r²SCAN gives Ca2PdZn6 in P-3m1 a cell volume V (Z = 1) of 162.7 Å³.

r2SCANh gives Ti15WO32 in Fmmm a cell volume V (192 atoms) of 1993 Å³ and a volume per atom of 10.38 Å³.

r2SCAN+rVV10 predicts that monoclinic CdAl$_{2}$SiSe$_{6}$ in C2, monoclinic has a cell volume V of 506.6 Å³ and a number of formula units Z of 2.

HSEsol predicts that CdGa15As15Po in Cm has a cell volume V (Z = 2) of 1476 Å³.

GGA-PBE gives SrPt2Si2 in I4/mmm a cell volume V of 188.7 Å³, a number of formula units Z of 2 and a volume per atom of 18.87 Å³.

PET-OMat-S (machine-learned potential) gives hexagonal Ti$_{4}$C$_{2}$SSe in P-6m2, hexagonal a cell volume V of 104.1 Å³ and a number of formula units Z of 1.

r²SCAN predicts that rhombohedral Ba$_{4}$Ca$_{2}$Al$_{9}$ in R-3m, rhombohedral has a cell volume V (hexagonal axes, Z = 3) of 1228 Å³.

GGA-PBEsol predicts that ZrGeO4 in P2/c has a cell volume V (12 atoms) of 147.7 Å³.

LDA predicts that tetragonal ordered SrCuGe$_{0.5}$Si$_{0.5}$ in P4mm, tetragonal has a cell volume V of 124.7 Å³ and a number of atoms in the cell of 6.

r2SCAN+D3(BJ)-ATM gives orthorhombic TiV$_{5}$ in Cmmm, orthorhombic a cell volume V (Z = 2) of 164.5 Å³.

GGA-PBEsol predicts that monoclinic Ti$_{3}$VC$_{2}$N$_{2}$ in Cm, monoclinic has a cell volume V of 149.2 Å³ and a number of formula units Z of 2.

r²SCAN gives rhombohedral BaMn$_{2}$Cr$_{2}$F$_{12}$ in R3m, rhombohedral a cell volume V (hexagonal axes, Z = 3) of 777.2 Å³ and a volume per atom of 15.24 Å³.

r²SCAN predicts that Y2Os3BeSi4 in P-4m2 has a cell volume V of 162.6 Å³ and a number of formula units Z of 1.

r2SCAN+D3(BJ)-ATM gives LiGaSe2 in I-42d a cell volume V (16 atoms) of 367.1 Å³.

MACE-MPA-0 (machine-learned potential) gives SrFeCoP2 in I-4m2 a cell volume V of 164.4 Å³ and a number of formula units Z of 2.

r²SCAN predicts that tetragonal TiNbCu$_{2}$Ge$_{4}$ in P4mm, tetragonal has a cell volume V (Z = 1) of 119.9 Å³.

PET-OMAD-S (machine-learned potential) predicts that tetragonal Pt$_{8}$In$_{2}$As in P4/mmm, tetragonal has a cell volume V of 177.0 Å³ and a number of atoms in the cell of 11.

GGA-PBEsol gives monoclinic ordered InP$_{0.5}$Sb$_{0.5}$ in C2/m, monoclinic a cell volume V (8 atoms) of 190.3 Å³.

r2SCAN+rVV10 gives Ca3CO in Pnma a cell volume V (20 atoms) of 349.2 Å³.

PET-OMat-S (machine-learned potential) predicts that trigonal GeSiCSn in P3m1, trigonal has a cell volume V (Z = 1) of 75.98 Å³.

LDA gives tetragonal WO$_{3}$ in P4/nmm, tetragonal a cell volume V of 107.6 Å³, a number of formula units Z of 2 and a volume per atom of 13.45 Å³.

r²SCAN predicts that monoclinic GaSbTe$_{3}$ in P2$_{1}$/m, monoclinic has a cell volume V of 326.9 Å³, a number of atoms in the cell of 10 and a volume per atom of 32.69 Å³.

r²SCAN predicts that seifertite (SiO$_{2}$) in Pbcn, orthorhombic has a cell volume V of 91.82 Å³ and a number of atoms in the cell of 12.

MS0 gives Sc2RePt3Si4 in P-4m2 a cell volume V of 161.9 Å³ and a number of formula units Z of 1.